Computed values

Calculations on Sc7W3O20 in P2/c with r²SCAN+U yield an average volume per atom of 11.7 Å³ per atom.
With r2SCAN meta-GGA, we obtain for SrNiSn2 in Cmcm a N_4d(EF) of Sr in states/(eV·Sr atom) of 0.37, a N_3d(EF) of Ni in states/(eV·Ni atom) of 0.56, a N_5s(EF) of Sn in states/(eV·Sn atom) of 0.052 and a N_5p(EF) of Sn in states/(eV·Sn atom) of 0.40.
With r²SCAN with the coupling to phonons, we obtain for CuRhSe4 in P21/c (spin-orbit: if heavy) a linear specific heat coefficient γel (r2SCAN, incl. any SOC correction) of 6.87 mJ/(mol K²).
Calculations on Na3Tl3VCl8 in R-3m with HSE06 hybrid DFT yield a largest magnitude of the magnetisation integrated over one V-centred atomic sphere of 2.54 μ_B.
With r2SCAN meta-GGA, we obtain for Sr4CaGe3 in I4/mcm a ⟨q_Bader⟩(Sr) of 1.27 e, a ⟨q_Bader⟩(Ca) of 1.30 e and a ⟨q_Bader⟩(Ge) of -2.13 e.
With r2SCAN meta-GGA, we obtain for Al2CS in P-3m1 a bulk elastic modulus of 44 GPa.
With r²SCAN+SOC, we obtain for free carriers (electrons) in NiRhP in P4/nmm (remark: The undoped crystal's own electrons and holes change the coefficient by 10 μV/K or more up to 10²¹ per cm³ at 300 K, up to 10²¹ at 600 K and up to 10²¹ at 900 K, and the second set's often at heavier doping and lower temperature too. Those values hang on the overlap, and on giving electrons and holes the same relaxation time. r2SCAN can close a real gap) a S (900 K, doping 1e+18 cm⁻³) of -16 μV/K, a S (900 K, doping 1e+19 cm⁻³) of -16 μV/K, a S (900 K, doping 1e+20 cm⁻³) of -16 μV/K and a S (900 K, doping 1e+21 cm⁻³) of -16 μV/K.
Calculations on Ti3Si in Pmmn with r2SCAN meta-GGA yield a C44 of 52.3 GPa, a C55 of 98.6 GPa and a C66 of 81.2 GPa.
With OFR2, we obtain for ThTeF2 in Pmmn (uniaxial strain ∥ [001]: -2.4%, transverse dimensions constant) an E(ε) − E(0) of 5.109 meV/atom and a uniaxial tensile stress (negative in compression) of -3.397 GPa.
With r²SCAN+rVV10, we obtain for Ca3OTe2 in C2/c an electron effective mass of 0.97 m_e.
Calculations on a P_S center in CuScS2 in P3m1 (on the 1c lattice site with fractional coordinates 2/3, 1/3, 0.14) with r²SCAN with HSE06 band edges yield a transition level ε(0/1-) measured from the VBM of 0.08 eV and a transition level ε(0/1-) measured down from the CBM of 1.81 eV.
With r2SCAN meta-GGA, we obtain for LaCrAs2 in R-3m a heat of formation of -1.03 eV per atom.